Computed values

compound	symmetry	functional	remark	result
CrCo8	I4/mmm, no. 139	r2SCAN	doubtful; another spin order may be lower	net magnetic moment 12.74 μB per formula unit
FeOCl (ferric oxychloride)	I4/m, no. 87	r²SCAN+rVV10	-	total spin moment 0.00 μB/formula unit
alpha-SnO	P4/nmm	r²SCANh	-	total spin moment 0.00 μB per formula unit
HfZr4N4	C2/m, no. 12	r2SCAN	-	net moment per formula unit 0.00 μB
Sr3Mg3W2O12	Ia-3d, no. 230	r2SCAN	-	magnetic moment 0.00 μB per formula unit
Ti6B	P-31m, no. 162	r2SCAN	-	magnetic moment per formula unit 0.00 μB
GdN (gadolinium mononitride)	Fm-3m, no. 225	B3LYP	-	total magnetic moment 7.0 μB/formula unit
Pd8S	R-3m, no. 166	r2SCAN	the magnetic order is undecided	net moment 1.25 μB per formula unit
Ta2O3Cl3	Pmmm, no. 47	HSE06	-	magnetic moment 0.00 μB/formula unit
VWMoSe6	P3m1	r²SCAN+rVV10	another spin order may be lower	total spin moment 0.98 μB/formula unit
Ru2Co3Pd2	C2/m	r2SCAN	another spin order may be lower	magnetic moment per formula unit 7.04 μB
CrPd5Te	P4/mmm, no. 123	PBEsol	-	total spin moment 0.00 μB/formula unit
Sr2CoF6	P21/c, no. 14	r²SCAN+U	-	net moment per formula unit 3.00 μB
FeAlCrO4	P4122, no. 91	r²SCAN+U	-	magnetic moment 1.00 μB/formula unit
LaPtSb	F-43m	r2SCAN	-	net moment per formula unit 0.00 μB
Mn5Si	R32, no. 155	WC	another spin order may be lower	net moment 1.23 μB per formula unit
Nb2TiVS2O6	Amm2, no. 38	HSE06	another spin order may be lower	magnetic moment per formula unit 2.20 μB
Mn3CoGe4	R3, no. 146	r2SCAN	-	magnetic moment 8.38 μB/formula unit
SrZrSe3 (strontium zirconium selenide)	Pnma, no. 62	r2SCAN	-	total spin moment 0.00 μB per formula unit
UAsSe	I4/mmm, no. 139	LDA (VWN)	another spin order may be lower	magnetic moment 2.05 μB per formula unit
U4ReOsAl6	P-3m1, no. 164	LDA	another spin order may be lower	net moment per formula unit 6.69 μB
RbInMo2O8	R-3	r2SCAN	-	net moment 0.00 μB/formula unit
PtBe4Al	F-43m, no. 216	r2SCAN	-	total magnetic moment per formula unit 0.00 μB
Ca3SnSe4	Cmmm, no. 65	r2SCAN	-	total spin moment 0.00 μB/formula unit